Computed values

[PET-OMAD-S (machine-learned potential)] Ga5N2As2Sb (R3m): conventional cell volume (hexagonal axes, 30 atoms) = 564.9 Å³
[SCAN] SrCaSn2O6 (P4/mmm, no. 123): conventional cell volume = 131.6 Å³, number of formula units Z = 1
[DFT (PBEsol)] GaAl2P3 (P3m1, no. 156): conventional cell volume (Z = 1) = 122.1 Å³
[r²SCAN+rVV10] KNb2ReSe6 (P-6): conventional cell volume (10 atoms) = 253.5 Å³
[DFT (r2SCAN)] CuMg4O5 (I4/mmm, no. 139): conventional cell volume (Z = 2) = 185.8 Å³
[rev-vdW-DF2] MoReS4 (P-6m2, no. 187): conventional cell volume (Z = 1) = 106.1 Å³, volume per atom = 17.68 Å³
[r²SCAN+rVV10] TaNbO2I4 (Cm, no. 8): conventional cell volume (16 atoms) = 430.7 Å³
[MACE-MPA-0 (machine-learned potential)] Au2GeSb (R3m, no. 160): conventional cell volume (hexagonal axes, 12 atoms) = 268.2 Å³
[DFT (r2SCAN)] Gd3Cu3Sb4 (I-43d, no. 220): conventional cell volume = 889.2 Å³, number of formula units Z = 4, volume per atom = 22.23 Å³
[DFT (PBEsol)] AgAl3 (P4/mmm, no. 123): conventional cell volume (Z = 1) = 65.18 Å³, volume per atom = 16.29 Å³
[rigid-ion Morse (force field)] Sc2ZnGeO6 (R3, no. 146): conventional cell volume (hexagonal axes) = 322.6 Å³, number of formula units Z = 3, volume per atom = 10.75 Å³
[DFT (r2SCAN)] Ti3CdB4 (P-6m2, no. 187): conventional cell volume = 89.60 Å³, number of formula units Z = 1
[DFT (r2SCAN)] NbMoO2 (R-3m, no. 166): conventional cell volume (hexagonal axes, 36 atoms) = 436.0 Å³
[r²SCAN+rVV10] Rb2Te5 (C2/m): conventional cell volume = 541.5 Å³, number of atoms in the cell = 14, volume per atom = 38.68 Å³
[MACE-MPA-0 (machine-learned potential)] TiVGe (I4/mmm): conventional cell volume (12 atoms) = 181.6 Å³
[DFT (r2SCAN)] RbRhO2 (R-3m, no. 166): conventional cell volume (hexagonal axes) = 162.0 Å³, number of atoms in the cell = 12
[r²SCAN+SOC] CaLa2Ir (R3m, no. 160): conventional cell volume (hexagonal axes) = 455.7 Å³, number of formula units Z = 3
[SevenNet-0 (machine-learned potential)] Cd3SeTe2 (I-4m2): conventional cell volume (Z = 2) = 410.5 Å³
[DFT (r2SCAN)] Fe7Pd4Ga (P-3m1, no. 164): conventional cell volume = 160.1 Å³, number of atoms in the cell = 12
[DFT (LDA)] TiBi2S6 (Fdd2, no. 43) (remark: doubtful: it relaxed to a cell whose proportions differ from the given one's by over 8%): conventional cell volume (Z = 8) = 2003 Å³
[r²SCAN+rVV10] RuAu3P3 (Pmn21, no. 31): conventional cell volume = 229.0 Å³, number of atoms in the cell = 14
[DFT (r2SCAN)] CsAu3Te2 (P-3m1): conventional cell volume (Z = 1) = 214.9 Å³
[PET-OMAD-S (machine-learned potential)] CdBe2S3 (Cc): conventional cell volume (Z = 4) = 409.5 Å³
[r²SCAN+rVV10] TiNbCl8 (C2): conventional cell volume (Z = 2) = 484.4 Å³
[DFT (r2SCAN)] Ta3Fe8In (P3m1, no. 156): conventional cell volume (Z = 1) = 163.4 Å³, volume per atom = 13.62 Å³
[HSE06+D3] ZrSe2O6 (P-3m1, no. 164) (remark: doubtful: it relaxed to a cell whose proportions differ from the given one's by over 8%): conventional cell volume (Z = 1) = 154.1 Å³
[r²SCAN+U+rVV10] manganese dibromide (MnBr2) (P-3m1, no. 164): conventional cell volume = 80.58 Å³, number of atoms in the cell = 3, volume per atom = 26.86 Å³
[DFT (PBEsol)] NaLiSe (P4/nmm, no. 129): conventional cell volume = 118.3 Å³, number of atoms in the cell = 6, volume per atom = 19.71 Å³
[EAM (force field)] Ti3Co2Au3 (P-62m, no. 189): conventional cell volume (Z = 1) = 129.9 Å³, volume per atom = 16.24 Å³
[DFT (PBEsol)] Ru7Ir (P-6m2, no. 187): conventional cell volume = 107.3 Å³, number of formula units Z = 1
[r²SCAN+U] Sc2V3O8 (P-1, no. 2): conventional cell volume (13 atoms) = 142.0 Å³, volume per atom = 10.92 Å³
[DFT (PBEsol)] sarcopside-type Ni3P2O8 (P21/c): conventional cell volume = 270.7 Å³, number of atoms in the cell = 26